Computed values

SnSiC<sub>4</sub>N<sub>8</sub> [P-43m] by r2SCAN → volume of the unit cell 338.3 Å³, number of formula units Z 1, volume per atom 24.17 Å³
AlTeI [P6<sub>3</sub>mc] by r²SCAN+rVV10 → unit cell volume 210.8 Å³, number of formula units Z 2, volume per atom 35.14 Å³
C<sub>3</sub>H<sub>6</sub>N<sub>10</sub>O [P2<sub>1</sub>/c] by r²SCAN+rVV10 → conventional cell volume (80 atoms) 767.2 Å³
ordered Ga<sub>0.5</sub>In<sub>0.5</sub>S [R3m] by r2SCAN → volume of the conventional unit cell (hexagonal axes) 261.1 Å³, number of atoms in the cell 12
Fe5Ni6Ga [C2/m] by PBEsol → unit cell volume 261.8 Å³, number of formula units Z 2
Cd<sub>12</sub>Hg<sub>2</sub>CuGdS<sub>16</sub> [I-42m] by r²SCANh → unit cell volume 1613 Å³, number of atoms in the cell 64
Ni<sub>3</sub>Co<sub>3</sub>Fe<sub>2</sub>B<sub>4</sub> [Amm2] by MACE-MPA-0 (machine-learned potential) → cell volume V (Z = 2) 211.3 Å³, volume per atom 8.806 Å³
hexagonal gallium(III) phosphide by PET-OMat-S (machine-learned potential) → volume of the conventional unit cell (4 atoms) 83.62 Å³
NiAs<sub>2</sub>O<sub>4</sub> [P4<sub>2</sub>/mbc] by r²SCAN+U+rVV10 → volume of the conventional unit cell 378.6 Å³, number of atoms in the cell 28
TaLa<sub>2</sub>NaS<sub>3</sub>O<sub>3</sub> [Pc] by r2SCAN → unit cell volume (Z = 2) 392.3 Å³
Ga<sub>9</sub>Co<sub>2</sub>K [P6/mmm] by optB88-vdW → unit cell volume (12 atoms) 213.0 Å³
Sn<sub>2</sub>RhSr [Cmcm] by PBE → cell volume (16 atoms) 398.6 Å³, volume per atom 24.91 Å³